Computed values

a-Te-Ge-Sb (40 at.% Ge and 9 at.% Sb, balance Te); r2SCAN+rVV10 (remark: a learned potential made the glass); volumetric mass density 5.622 g/cc; E-modulus 28.775 GPa; CN_avg 2.954; average bond length 2.747 Å; energy of formation from the elements 0.053 eV per atom
Nb<sub>3</sub>Ti<sub>2</sub>Hf (space group C2/m); DFT-PBEsol; ρ<sub>calc</sub> 8.55 g/cc; decomposition energy (negative if stable) 56 meV per atom; electronic DOS g(E<sub>F</sub>) 1.43 per eV per atom
L12 PdCu3 (space group Pm-3m), -1% uniaxial strain along [001]; DFT (r2SCAN); ρ<sub>calc</sub> 9.938 g/cc; avg. NN distance r<sub>NN</sub> 2.593 Å; shortest Pd–X distance (X in the first shell) 2.593 Å; longest Pd–X distance (X = first-shell neighbor) 2.611 Å; mean transverse strain ε<sub>trans</sub> 0.421 %
MnWC2 (space group P63/mmc); DFT-PBEsol; ρ<sub>calc</sub> 11.89 g/cc; avg. NN distance r<sub>NN</sub> 2.076 Å; length of lattice vector a 2.818 Å; lattice parameter c 10.67 Å; average C-site bond length (6 nearest neighbors) 2.105 Å